Computed values

Q: What does r2SCAN+rVV10 give for ZrAl2Ge (I4/mmm, #139)?
A: The cell volume V (8 atoms) is 137.3 Å³.

Task: estimate the DFT (r2SCAN) result for HfNbCo2 (Fm-3m, #225).
Answer: cell volume V 243.7 Å³, number of atoms in the cell 16 and volume per atom 15.23 Å³

Q: What does EAM (force field) give for Fe3PtCo4 (P4/mmm, #123)?
A: The cell volume V is 91.06 Å³ and the number of atoms in the cell is 8.

Q: What does vdW-DF2 give for Ni2AgCuIn8 (P422, #89)?
A: The cell volume V is 286.6 Å³ and the number of atoms in the cell is 12.

Q: What does DFT (r2SCAN) give for CuNiO2 (I4122, #98)?
A: The cell volume V (16 atoms) is 162.9 Å³ and the volume per atom is 10.18 Å³.

Task: estimate the DFT-PBE result for Sr3AsTe2 (P63/mcm, #193).
Answer: cell volume V 434.0 Å³ and number of atoms in the cell 12

Task: estimate the MACE-MPA-0 (machine-learned potential) result for LiSnNO (Pca21, #29).
Answer: cell volume V (16 atoms) 216.0 Å³

Task: estimate the SevenNet-0 (machine-learned potential) result for La2PtAuAl6 (Cm).
Answer: cell volume V 416.2 Å³ and number of atoms in the cell 20

Q: What does DFT (LDA) give for germanium ditelluride (P-3m1, #164)?
A: The cell volume V (3 atoms) is 79.81 Å³.

Q: What does GAM give for LaIrCoO6 (P312)?
A: The cell volume V (9 atoms) is 118.5 Å³.

Q: What does SevenNet-0 (machine-learned potential) give for W3SiGe5 (C2)?
A: The cell volume V is 272.7 Å³, the number of atoms in the cell is 18 and the volume per atom is 15.15 Å³.

Task: estimate the DFT-PBEsol result for MoSi2-type Hf2Cu (I4/mmm, #139).
Answer: cell volume V 109.0 Å³ and number of formula units Z 2

Q: What does GFN1-xTB (tight binding) give for Ge7Si (P3m1, #156)?
A: The cell volume V is 192.2 Å³ and the number of atoms in the cell is 8.

Task: estimate the vdW-DF-cx result for scheelite-type lanthanum arsenate.
Answer: cell volume V (24 atoms) 319.4 Å³ and volume per atom 13.31 Å³

Q: What does DFT (LDA) give for ZrOTe (P63mc, #186)?
A: The cell volume V (Z = 2) is 112.4 Å³.

Q: What does PBE+D3(BJ) give for GeSnS3Se (P3m1, #156)?
A: The cell volume V is 129.6 Å³ and the number of formula units Z is 1.